DFT results

Q: What does r²SCAN give for Ca<sub>2</sub>Fe<sub>3</sub>B<sub>5</sub> in C2?
A: The DOS(E<sub>F</sub>) is 0.22 per eV per atom.

Q: What does r²SCAN give for Sr<sub>3</sub>Ni<sub>4</sub>Zn<sub>4</sub> in I-43m?
A: The DOS(E<sub>F</sub>) is 0.79 per eV per atom.

Q: What does r²SCAN give for CuSc<sub>6</sub>S<sub>5</sub> in C2/m?
A: The DOS(E<sub>F</sub>) is 0.36 per eV per atom.

Q: What does r²SCAN give for CaLuNi<sub>2</sub>Al<sub>4</sub> in Amm2?
A: The DOS(E<sub>F</sub>) is 0.46 per eV per atom.

Q: What does r²SCAN give for ScMn2Al10 in Cmcm?
A: The DOS(E<sub>F</sub>) is 0.41 per eV per atom.

Q: What does r²SCAN give for Ba<sub>6</sub>Sr<sub>12</sub>Ca in R-3?
A: The DOS(E<sub>F</sub>) is 0.92 per eV per atom.

Q: What does r²SCAN give for Ruddlesden-Popper Sr<sub>4</sub>Ru<sub>3</sub>O<sub>10</sub> in I4/mmm?
A: The DOS(E<sub>F</sub>) is 0.17 per eV per atom.

Task: estimate the r²SCAN result for Y<sub>2</sub>IrInC in P4/mmm.
Answer: DOS(E<sub>F</sub>) 0.45 per eV per atom

Q: What does r²SCAN give for CoPd<sub>4</sub>Pt<sub>4</sub> in I4/mmm?
A: The DOS(E<sub>F</sub>) is 0.94 per eV per atom.

Q: What does r²SCAN give for MgPdTi<sub>6</sub>S<sub>12</sub> in C2/m?
A: The DOS(E<sub>F</sub>) is 0.47 per eV per atom.

Q: What does r²SCAN give for CaFeCoSi2 in I-4m2?
A: The DOS(E<sub>F</sub>) is 0.49 per eV per atom.

Task: estimate the r²SCAN result for Ni<sub>4</sub>BP in C2/c.
Answer: DOS(E<sub>F</sub>) 0.49 per eV per atom

Q: What does r²SCAN give for ordered In<sub>0.75</sub>Al<sub>0.25</sub> in P4/mmm?
A: The DOS(E<sub>F</sub>) is 0.42 per eV per atom.

Q: What does r²SCAN give for La<sub>2</sub>CoAgN in P4/mmm?
A: The DOS(E<sub>F</sub>) is 0.60 per eV per atom.

Task: estimate the r²SCAN result for LaSc8 in I4/mmm.
Answer: DOS(E<sub>F</sub>) 1.16 per eV per atom

Task: estimate the r2SCAN+rVV10 result for Sr<sub>9</sub>Bi<sub>3</sub>N<sub>2</sub> in P-3m1.
Answer: DOS(E<sub>F</sub>) 0.22 per eV per atom

Task: estimate the r²SCAN result for Hf<sub>3</sub>Fe<sub>2</sub>Ir in P4/mmm.
Answer: DOS(E<sub>F</sub>) 0.40 per eV per atom

Q: What does r2SCAN+U give for Na<sub>5</sub>Ce<sub>3</sub>O<sub>8</sub> in R-3m?
A: The DOS(E<sub>F</sub>) is 0.58 per eV per atom.

Task: estimate the r²SCAN result for Ba<sub>3</sub>CaRh<sub>2</sub>O<sub>9</sub> in C2/c.
Answer: DOS(E<sub>F</sub>) 0.32 per eV per atom

Task: estimate the r²SCAN result for LaYNi<sub>2</sub>Si<sub>2</sub> in P-3m1.
Answer: DOS(E<sub>F</sub>) 0.81 per eV per atom

Task: estimate the r²SCAN result for Zr<sub>6</sub>RhPt in R-3.
Answer: DOS(E<sub>F</sub>) 1.12 per eV per atom

Task: estimate the r²SCAN result for Dy<sub>3</sub>Sc<sub>2</sub>S<sub>7</sub> in C2/m.
Answer: DOS(E<sub>F</sub>) 0.11 per eV per atom

Q: What does r²SCAN give for CaIrZn<sub>3</sub> in Cmcm?
A: The DOS(E<sub>F</sub>) is 0.51 per eV per atom.

Q: What does r²SCAN give for ordered W<sub>0.875</sub>Mo<sub>0.125</sub> in R-3m?
A: The DOS(E<sub>F</sub>) is 0.37 per eV per atom.